optPBE-vdW predicts that Zr2Te (P63/mmc) has a lowest optical-branch frequency at the BZ center (negative for an imaginary mode) of 68.10 1/cm.
MACE-MPA-0 (machine-learned potential) gives the Rh-Pt-Sn compound RhPt2Sn (P4/mmm, No. 123) a lowest optical-branch frequency at the BZ center (negative for an imaginary mode) of 83.12 1/cm.
N12 predicts that BeCu3O4 (beryllium copper oxide) (P-43m, No. 215) has a lowest optical-branch frequency at the BZ center (negative for an imaginary mode) of 77.59 1/cm.
PET-OMat-S (machine-learned potential) gives Rh3Zn2Sb (rhodium zinc antimonide) (P-3m1, No. 164) (+3% uniaxial strain along [11-20], other dimensions held) a lowest optical-branch frequency at the BZ center (negative for an imaginary mode) of 86.14 1/cm.
PBEsol+D4 gives MgSe (P42/mnm) (+1.6% biaxial strain in the (100) plane) a lowest optical-branch frequency at the BZ center (negative for an imaginary mode) of 34.56 1/cm, a direction-averaged optical dielectric constant of 4.745 and a polarization-averaged long-wavelength refractive index of 2.178. As measured, unstrained MgSe (rock salt, Fm-3m) has a refractive index of 2.44 (at 589 nm). As measured, unstrained MgSe (rock-salt, Fm-3m) has an electronic permittivity of 5.95.
EAM (force field) predicts that the Au-Cu compound Au3Cu2 (R-3m, No. 166) has a lowest optical-branch frequency at the BZ center (negative for an imaginary mode) of 37.11 1/cm.
MACE-MPA-0 (machine-learned potential) gives the V-In compound V3In (Pm-3n, No. 223) (at 6 GPa) a lowest optical-branch frequency at the BZ center (negative for an imaginary mode) of 65.64 1/cm.
DFT-HSE06 gives the Ni-Au-In compound NiAu2In (P4/mmm, No. 123) a lowest optical-branch frequency at the BZ center (negative for an imaginary mode) of 66.82 1/cm.
DFT-HSE06 gives Pt2Mo-type VNi2 (-1.6% biaxial strain in the (001) plane) a lowest optical-branch frequency at the BZ center (negative for an imaginary mode) of 195.0 1/cm.
PET-OMAD-S (machine-learned potential) gives MgSn2HgS4 (magnesium tin mercury sulfide) (P2/m, No. 10) a lowest optical-branch frequency at the BZ center (negative for an imaginary mode) of 50.59 1/cm.
PET-OMAD-S+D3(BJ) (machine-learned potential) predicts that Ga2Al2As3Sb (C2, No. 5) has a lowest optical-branch frequency at the BZ center (negative for an imaginary mode) of 69.04 1/cm.
PET-MAD-S 1.6 (machine-learned potential) predicts that Cs2HfClBr5 (I4mm, No. 107) has a lowest optical-branch frequency at the BZ center (negative for an imaginary mode) of 24.68 1/cm.
DFT-r2SCAN predicts that RbCdYBr5Cl (P1) (+2% uniaxial strain along [001], other dimensions held) has a lowest optical-branch frequency at the BZ center (negative for an imaginary mode) of 34.21 1/cm, a direction-averaged optical dielectric constant of 2.828 and a polarization-averaged long-wavelength refractive index of 1.682.
DFT-PBEsol predicts that ordered ScTe0.5Se0.5 (R-3m, No. 166) has a lowest optical-branch frequency at the BZ center (negative for an imaginary mode) of 122.8 1/cm, a phonon-limited in-plane resistivity ρab at 300 K of 42.39 micro-ohm cm, a c-axis ρe-ph at 300 K of 137.4 micro-ohm cm, an electron-phonon coupling constant λ of 0.412 and an electron mean free path (EMFP) at 300 K of 4.268 nm.
PET-OMat-S (machine-learned potential) predicts that the Ag-Zn compound AgZn4 (Immm, No. 71) has a lowest optical-branch frequency at the BZ center (negative for an imaginary mode) of 63.00 1/cm.
PET-OMat-S (machine-learned potential) gives ordered Sr0.25Ca0.75S (P4/mmm, No. 123) (-0.75% uniaxial strain along [110]) a lowest optical-branch frequency at the BZ center (negative for an imaginary mode) of 73.87 1/cm.